formula  space group  functional  result
ordered Ta₂Al₀.₅Ga₀.₅  Cmmm  r²SCAN  volume of the conventional unit cell 206.0 Å³; number of atoms in the cell 12; volume per atom 17.17 Å³
HfMnIr₂Co₂Al₂  P-4m2  MACE-MPA-0 (machine-learned potential)  conventional cell volume 110.8 Å³; number of formula units Z 1
Hf₅TiN₆  C2/m  r²SCAN  conventional cell volume 269.3 Å³; number of atoms in the cell 24
CSe2  Pa-3  r2SCAN+D3(BJ)  unit cell volume 359.5 Å³; number of formula units Z 4
Y₈MnFe₄Sc₃O₂₄  Cc  r²SCAN  cell volume V (160 atoms) 1858 Å³
Cr₃Pd₁₂Al  P4/mmm  r²SCAN  cell volume (16 atoms) 234.9 Å³
SrZrO3  Amm2  PET-OMAD-S (machine-learned potential)  unit cell volume (10 atoms) 141.4 Å³
Hf₂Zr₂CN₃  R-3m  rev-vdW-DF2  cell volume (hexagonal axes, 24 atoms) 287.2 Å³